Simulation summary

Q: What does r2SCAN+rVV10 give for rhombohedral WTe2 (R3m, #160)?
A: The conventional cell volume (hexagonal axes) is 233.2 Å³ and the number of formula units Z is 3.

Task: estimate the r²SCAN result for scheelite-type ScVO4.
Answer: conventional cell volume 249.9 Å³ and number of formula units Z 4

Task: estimate the r²SCAN result for hexagonal Mg3Rh2ZnIn3 (P-62m, #189).
Answer: conventional cell volume (Z = 1) 164.8 Å³

Task: estimate the GGA-PBE result for Co12Ni8B6Sb3 (Fm-3m).
Answer: conventional cell volume (Z = 4) 1212 Å³

Task: estimate the PET-OMat-S (machine-learned potential) result for orthorhombic La2AgAuGa4 (Amm2, #38).
Answer: conventional cell volume 345.6 Å³ and number of formula units Z 2

Task: estimate the r²SCAN result for LiHgMoO4 (P-1).
Answer: conventional cell volume 213.9 Å³, number of formula units Z 2 and volume per atom 15.28 Å³

Task: estimate the r2SCAN+U result for rhombohedral BaMn3(CO3)4 (R32, #155).
Answer: conventional cell volume (hexagonal axes) 710.4 Å³ and number of atoms in the cell 60

Q: What does GAM give for Pb7Si3C4 (R3m)?
A: The conventional cell volume (hexagonal axes, Z = 3) is 1013 Å³.

Q: What does GFN1-xTB (tight binding) give for B2PN (Pm)?
A: The conventional cell volume is 196.7 Å³ and the number of atoms in the cell is 16.

Task: estimate the PET-OMat-S (machine-learned potential) result for tetragonal Au3Ge (I4/mmm, #139).
Answer: conventional cell volume (8 atoms) 145.2 Å³ and volume per atom 18.15 Å³

Task: estimate the r2SCAN+rVV10 result for PbSnSeS (Pmn21).
Answer: conventional cell volume (Z = 2) 213.0 Å³

Task: estimate the r2SCAN+rVV10 result for olivine-type Ca2SnS4.
Answer: conventional cell volume (Z = 4) 739.5 Å³

Task: estimate the LDA result for austenitic Ni2MnGa.
Answer: conventional cell volume 179.4 Å³ and number of formula units Z 4

Q: What does MACE-MPA-0 (machine-learned potential) give for rhombohedral GaInN2 (R-3m, #166)?
A: The conventional cell volume (hexagonal axes) is 135.6 Å³ and the number of formula units Z is 3.

Q: What does GGA-PBEsol give for tetragonal Ta5Mn4Rh (P4/mmm, #123)?
A: The conventional cell volume is 142.1 Å³ and the number of atoms in the cell is 10.

Q: What does GGA-PBEsol give for orthorhombic Tl2Mn3Se4 (Fmmm, #69) (remark: not the ground state)?
A: The conventional cell volume is 774.9 Å³ and the number of formula units Z is 4.

Task: estimate the r2SCAN+rVV10 result for KSbO3 (R-3).
Answer: conventional cell volume (hexagonal axes) 455.1 Å³ and number of formula units Z 6

Task: estimate the PET-OMAD-S (machine-learned potential) result for face-centered cubic Ag.
Answer: conventional cell volume (4 atoms) 66.41 Å³

Q: What does GGA-PBEsol give for orthorhombic Mg5Zn (Amm2, #38)?
A: The conventional cell volume is 248.4 Å³ and the number of atoms in the cell is 12.

Q: What does HISS give for tetragonal MoWB (P4/mbm, #127)?
A: The conventional cell volume is 143.7 Å³ and the number of atoms in the cell is 12.

Q: What does HISS give for Zr2WIn (P4/mmm)?
A: The conventional cell volume is 81.44 Å³ and the number of formula units Z is 1.

Q: What does r²SCAN give for tetragonal Ca2NbPt4Ge3 (P-4m2, #115)?
A: The conventional cell volume (Z = 1) is 188.2 Å³.

Task: estimate the PET-OMat-S (machine-learned potential) result for orthorhombic ZrRhPdAg (Pmmm, #47).
Answer: conventional cell volume (4 atoms) 66.40 Å³ and volume per atom 16.60 Å³

Task: estimate the r²SCAN result for tetragonal Mn5ZnGa4 (P4/mmm, #123).
Answer: conventional cell volume (10 atoms) 140.8 Å³